MoW₅La₃₆O₇₂ (space group #2) by DFT-r2SCAN => net magnetic moment 0.00 μB/formula unit
CeVO4 (space group I41/amd) by r²SCAN+U => magnetic moment 0.00 μB per formula unit
MnFePd4Al8 (space group P2/m) by DFT-r2SCAN (remark: another spin order may be lower) => magnetic moment per formula unit 4.08 μB
Pd₂CaSrO₅ (space group #18) by DFT-r2SCAN => magnetic moment 0.00 μB per formula unit
V₇CuBa₁₆F₄₈ (space group #2) by r²SCAN+U (remark: the magnetic order is undecided) => total spin moment 8.05 μB per formula unit
SnIn₂ZnSr (space group #107) by DFT-r2SCAN => net moment 0.00 μB/formula unit
GaIrRuMn (space group #160) by DFT-r2SCAN => net moment per formula unit 0.00 μB
PbNi₄CoLu (space group #62) by DFT-PBE => magnetic moment 0.00 μB per formula unit
GeB₂Se₅ (space group #15) by r²SCAN+rVV10 => net magnetic moment 0.00 μB/formula unit
NiSeO2 (space group C2) by r²SCAN+U+rVV10 => total magnetic moment 0.00 μB per formula unit
CuPt₂Sr₃ (space group #62) by DFT-r2SCAN => net moment 0.00 μB/formula unit
Hg₃AsS₄Cl (space group #186) by DFT-r2SCAN => net magnetic moment 0.00 μB/formula unit
Cu₂Fe (space group #225) by DFT-PBEsol (remark: another spin order may be lower) => total spin moment 2.90 μB per formula unit
CrZnBaF₇ (space group #14) by r²SCAN+U => M_tot per f.u. 3.0 μ_B
defect pyrochlore TaTlO₃ by DFT-HSE06 => net magnetisation 0.00 μB per formula unit
Pt3Cu4Ag (space group Pmmm) by DFT-r2SCAN => total magnetic moment 0.00 μB/formula unit
Sr₅O₉As₂ (space group #4) by HSEsol => total magnetic moment 0.00 μB/formula unit
Cr2Fe (space group Fmmm) by DFT-PBEsol (remark: other calculations of this phase find no net moment) => magnetic moment 1.81 μB/formula unit
VHfN₂ (space group #123) by DFT-PBE (remark: another spin order may be lower) => net magnetic moment 1.15 μB/formula unit
GaU (space group #187) by LDA (VWN) (remark: doubtful) => total magnetic moment 0.00 μB/formula unit
BiYTe (space group #129) by r²SCAN+rVV10 => magnetic moment 0.00 μB/formula unit
Al₅CrTi₂ (space group #123) by DFT-PBEsol => net magnetisation 0.00 μB per formula unit
PtNiO₂ (space group #194) by DFT-r2SCAN => total magnetic moment 1.09 μB per formula unit
MgCaBaGe₂ (space group #38) by DFT-r2SCAN => total spin moment per formula unit 0.00 μB